Simulation summary

Calculations on TiIrGa₅ (space group No. 123) with PBEsol+DMFT yield a max. long-lived d moment (PM state) of 0.219 μB and a maximum equal-time d-shell moment of 1.655 μB.

With LDA, we obtain for Rh₆CoNiAl₈ (space group No. 139) (remark: doubtful: it includes the strain energy of another functional's geometry) a formation enthalpy of -1.00 eV atom⁻¹.

Calculations on Ti₂ZrS₂Se₄ (space group No. 156) with rev-vdW-DF2 yield a formation enthalpy of -1.18 eV atom⁻¹.

Calculations on BeHgC₂N₄ (space group No. 21) with HSE06 yield a calculated band gap of 2.72 eV.

With r2SCAN+rVV10 with HSE06 band edges, we obtain for Rh(111) on SrSnO3(001) (orthorhombic perovskite structure) (remark: the interface didn't stay intact) an E_c − E_F at the interface of 0.53 eV.

Calculations on p-type conduction in rock-salt NdN with HSE06 yield a thermopower S with 1e+18 carriers/cm³ at 300 K of 519 uV/K, a thermopower S with 1e+19 carriers/cm³ at 300 K of 324 uV/K, a thermopower S with 1e+20 carriers/cm³ at 300 K of 153 uV/K and a thermopower S with 1e+21 carriers/cm³ at 300 K of 73 uV/K.

With r2SCAN, we obtain for Ba2InGa7 (space group P-4m2) an ε_2^inter(3 eV) of 18 and an ε_2^inter(5 eV) of 5.0.

With r2SCAN, we obtain for Nb₅Bi (space group No. 65) a volume of 19.0 Å³ per atom.

With EAM (force field), we obtain for FeCoPt₄Ni₆ (space group No. 71) a VRH shear modulus G of 57.00 GPa, a VRH Young's modulus of 156.2 GPa, a maximum phonon frequency at Γ (simulation cell) of 275.1 cm-1, an energy relative to the composition-weighted average of FePt₅Ni₆ and FeCo₅Ni₆ in their Immm forms of -19.84 meV/atom, a ν_VRH of 0.370 and a longitudinal wave speed c_L in a polycrystal of 4.364 km/s.

Calculations on ordered Mg₀.₂₅Zn₀.₇₅Se₀.₅Te₀.₅ (space group No. 35) with PET-MAD-S 1.6 (machine-learned potential) yield a bulk modulus K of 49 GPa.

Calculations on Ba₅SrS₂Se₄ (space group No. 12) with r2SCAN yield a Ba–neighbour distance averaged over the 6 closest atoms of 3.273 Å and a Sr–neighbour distance averaged over the 6 closest atoms of 3.190 Å.

Calculations on Ti₂RuB₂ (space group No. 127) with r2SCAN yield a real relative permittivity (n² − k²) at 633 nm of 11 and an imaginary part of the dielectric constant at a wavelength of 633 nm of 24.

With r2SCAN, we obtain for Ca2Au3Ga4 (space group Cmce) a n(Au 5d) per atom summed over filled states of 9.6, a band center ε_5d − E_F of occupied Au states of -5.24 eV, a n(Ga 4s) per atom summed over filled states of 1.4, a band center ε_4s − E_F of occupied Ga states of -6.30 eV, a n(Ga 4p) per atom summed over filled states of 2.5 and a band center ε_4p − E_F of occupied Ga states of -3.16 eV.

Calculations on MnTeSe (space group No. 156) with r2SCAN+rVV10 yield a D(E_F) with spin-orbit interaction of 0.35 per eV per atom.

Calculations on a LaN(100) (Fm3̄m)/KSmS₂(101̄4) (R3̄m) junction with r2SCAN+rVV10 yield a work of separation of 0.64 J/m^2, a minimum distance across the interface d_min of 2.44 Å and a dipole potential step across the interface of -1.16 eV.

With r2SCAN, we obtain for ordered Ga₀.₂₅Al₀.₇₅N (space group No. 8) an orientation-averaged linear CTE (200 K) of 1.8 ppm/°C, an orientation-averaged linear CTE (300 K) of 3.3 ppm/°C, an orientation-averaged linear CTE (400 K) of 4.2 ppm/°C, an orientation-averaged linear CTE (500 K) of 4.8 ppm/°C, an orientation-averaged linear CTE (700 K) of 5.4 ppm/°C and an orientation-averaged linear CTE (1000 K) of 5.7 ppm/°C.

With r2SCAN, we obtain for KTl (space group Cmce) an elastic modulus c44 of 7.1 GPa, an elastic modulus c55 of 9.1 GPa and an elastic modulus c66 of 0.6 GPa.

Calculations on RuIrZnGa (space group No. 216) with r2SCAN yield a mean Bader effective charge Q_B of Ru of -0.30 e, a mean Bader effective charge Q_B of Ir of -0.94 e, a mean Bader effective charge Q_B of Zn of 0.53 e and a mean Bader effective charge Q_B of Ga of 0.70 e.

Calculations on KAuSe₂O₈ (space group No. 2) (fixed KAuS₂O₈ cell) with PBE0 yield a calculated minimum direct energy gap of 4.616 eV and a median ħω of optical transitions of 10.21 eV.

Calculations on Sc₂W₃Si₄ (space group No. 14) with r2SCAN yield a d_NN(Si–Si) of 2.43 Å, a nearest-neighbour bond length d(W–Si) of 2.50 Å and a nearest-neighbour bond length d(Sc–Si) of 2.69 Å.

With r2SCAN, we obtain for Na₂Li₂RhO₄ (space group No. 12) a formation enthalpy of -1.58 eV atom⁻¹.

Calculations on the XPS O 1s signal of Ba₂CuSi₂O₇ (space group No. 113) (reference: IrO2, in space group 136) with r2SCAN yield a core-level-to-VBM binding energy difference of 529.15 eV, a core-level binding energy shift of -0.85 eV, an initial-state term of the binding energy shift ΔE_B of -3.09 eV and a relaxation contribution to the binding energy shift of 2.24 eV.

Calculations on SnGe₂O₆(101) surface (space group No. 136) with r2SCAN yield a surface formation energy of 0.96 J/m^2.

With HSE06 + SOC, we obtain for negative charge carriers (e⁻) in Ba₃Sc₂WO₉ (space group No. 164) a thermopower S with 1e+18 carriers/cm³ at 900 K of -771 uV/K, a thermopower S with 1e+19 carriers/cm³ at 900 K of -573 uV/K, a thermopower S with 1e+20 carriers/cm³ at 900 K of -376 uV/K and a thermopower S with 1e+21 carriers/cm³ at 900 K of -181 uV/K.